Simulation summary

[r2SCAN+U+rVV10] MnC6O6N2H6S2F6 (No. 2): average spin moment ms per Mn site including the moments it induces = 5 Bohr magnetons
[r²SCAN] BaSm2CoO5 (Immm): average spin moment ms per Co site including the moments it induces = 2.91 Bohr magnetons
[r²SCAN] BaRh(PO4)2 (No. 12): average spin moment ms per Rh site including the moments it induces = 1 Bohr magnetons
[r²SCAN] SrFeIrO6 (P312): average spin moment ms per Fe site including the moments it induces = 3.87 Bohr magnetons, average spin moment ms per Ir site including the moments it induces = 2.64 Bohr magnetons
[r²SCAN] La4CoPd (No. 15): average spin moment ms per Co site including the moments it induces = 0.58 Bohr magnetons
[r2SCAN+U] Li2MnGeO4 (Pmn21): average spin moment ms per Mn site including the moments it induces = 5 Bohr magnetons
[r2SCAN+U] inverse weberite MnVF5·2H2O: average spin moment ms per Mn site including the moments it induces = 5 Bohr magnetons, average spin moment ms per V site including the moments it induces = 2 Bohr magnetons
[r²SCAN] SrCo2GeAs (No. 107) (remark: The state that began with all its spins parallel has moments of quite other sizes, and lies 7.8 meV per spin above this order in r2SCAN, which is far less than in the model. So its spins don't follow the model, and none of these values can be relied on): average spin moment ms per Co site including the moments it induces = 0.86 Bohr magnetons
[r2SCAN+U] YFeF6 (No. 225): average spin moment ms per Fe site including the moments it induces = 5 Bohr magnetons
[r2SCAN+U] EuMn2O3 (No. 164): average spin moment ms per Eu site including the moments it induces = 6.97 Bohr magnetons, average spin moment ms per Mn site including the moments it induces = 4.94 Bohr magnetons
[r²SCAN] Sr3CuFe2O9 (P-3m1): average spin moment ms per Fe site including the moments it induces = 2.84 Bohr magnetons
[r2SCAN+U] lithium cobalt phosphate (No. 15): average spin moment ms per Co site including the moments it induces = 3 Bohr magnetons
[r²SCAN] BaCaMnSe3 (Cmcm): average spin moment ms per Mn site including the moments it induces = 4.92 Bohr magnetons
[r2SCAN+rVV10] cubic potassium hexabromorhenate: average spin moment ms per Re site including the moments it induces = 3 Bohr magnetons
[r²SCAN] Sc2Co3Si (P63/mmc) (remark: With all its spins parallel, the crystal lies 6.2 meV per spin above this order in r2SCAN, which is far more than in the model. So its spins don't follow the model, and none of these values can be relied on): average spin moment ms per Co site including the moments it induces = 1.01 Bohr magnetons
[r2SCAN+U] Mg2CrO4 (No. 15): average spin moment ms per Cr site including the moments it induces = 2 Bohr magnetons